Computed values

According to r2SCAN, Li- and Al-doped ZnTe (N_Li = 10^20.4 cm⁻³, N_Al = 10^20.2 cm⁻³, T_growth = 1000 °C, anion share = 0.95) has a log10 p (cm^-3) of 20.03, an acceptor ionization energy E_A of 0.0447 eV, a log₁₀(solubility/cm⁻³) of 20.83 and a thermodynamic supersaturation of -0.184 eV.

According to r2SCAN, SnSe (dopant: Na, doping density: 10^16/cm³, growth: 320 °C at anion share 1) has a log10 p (cm^-3) of 19.44, a log₁₀(solubility/cm⁻³) of 19.99 and a thermodynamic supersaturation of -0.561 eV.